Calculated properties

| Formula | Symmetry | Method | Remark | Result |
|---|---|---|---|---|
| ordered Sn<sub>0.5</sub>Ge<sub>0.5</sub> | #216 | LDA | - | volume of the conventional unit cell (8 atoms) 222.5 Å³ |
| Pb<sub>3</sub>SSe<sub>2</sub> | #164 | MACE-MPA-0 (machine-learned potential) | - | volume of the unit cell (Z = 1) 175.4 Å³; volume per atom 29.23 Å³ |
| Tc<sub>2</sub>RbCsF<sub>12</sub> | #166 | PBEsol | - | conventional cell volume (hexagonal axes) 826.8 Å³; number of formula units Z 3 |
| spinel cadmium indate | - | HSE06 | - | conventional cell volume (Z = 8) 776.2 Å³ |
| HgAg<sub>2</sub>SbTe<sub>4</sub> | #121 | PBEsol | - | conventional cell volume 536.9 Å³; number of formula units Z 2 |
| ordered PbS<sub>0.25</sub>Se<sub>0.75</sub> | #74 | PBEsol | - | cell volume V 878.2 Å³; number of atoms in the cell 32 |
| ordered In<sub>0.75</sub>Al<sub>0.25</sub>As | #8 | LDA | - | volume of the unit cell (16 atoms) 413.9 Å³ |
| ZrVAl2 | P4/mmm | LDA | - | conventional cell volume 63.34 Å³; number of atoms in the cell 4; volume per atom 15.83 Å³ |
| CuMn<sub>4</sub>S<sub>8</sub> | #216 | PBEsol | not the ground state | unit cell volume 771.2 Å³; number of atoms in the cell 52 |
| eta-Sn<sub>4</sub>Au | #68 | PBEsol | - | conventional cell volume 494.7 Å³; number of formula units Z 4 |
| UTlRbCl<sub>6</sub> | #163 | r²SCAN+U | - | conventional cell volume 670.7 Å³; number of formula units Z 2 |
| ZnPtHf<sub>4</sub> | #65 | HSE06 | - | volume of the unit cell (Z = 2) 236.4 Å³ |
| cubic spinel Zn2GeO4 | Fd-3m | r²SCAN | - | unit cell volume 577.9 Å³; number of formula units Z 8 |
| Zn<sub>2</sub>Fe<sub>4</sub>Ba<sub>3</sub>As<sub>4</sub>P<sub>2</sub> | #107 | r²SCAN | - | unit cell volume 637.8 Å³; number of atoms in the cell 30 |
| Ge<sub>7</sub>Si | #160 | PBEsol | - | unit cell volume (hexagonal axes) 538.1 Å³; number of formula units Z 3 |
| B1 calcium sulfide | - | PBEsol | - | cell volume V (8 atoms) 178.6 Å³ |
| Sr4CaCl10 | Immm | HSE06 | - | conventional cell volume (30 atoms) 839.7 Å³; volume per atom 27.99 Å³ |
| Mg<sub>2</sub>Ba<sub>2</sub>As<sub>2</sub>O | #139 | r²SCAN0 | - | volume of the conventional unit cell (14 atoms) 327.1 Å³; volume per atom 23.36 Å³ |
| rutile niobium dioxide | - | PBE | - | unit cell volume (6 atoms) 71.89 Å³ |
| In<sub>3</sub>Ni<sub>9</sub>H<sub>2</sub> | #164 | r²SCAN | - | cell volume 154.1 Å³; number of formula units Z 1 |
| AlCuBPN<sub>4</sub> | #82 | r²SCAN | - | unit cell volume (Z = 2) 138.2 Å³; volume per atom 8.640 Å³ |
| delta-TiH2 | Fm-3m | PET-OMATPES (a learned potential that was trained on r²SCAN), at its own relaxed structure and not DFT's | - | unit cell volume (12 atoms) 85.68 Å³; volume per atom 7.140 Å³ |
| MgBaO<sub>2</sub> | #152 | PBEsol | - | unit cell volume (12 atoms) 200.3 Å³ |
| Zn<sub>4</sub>MoZr<sub>5</sub> | #123 | r²SCAN | - | unit cell volume 185.2 Å³; number of formula units Z 1 |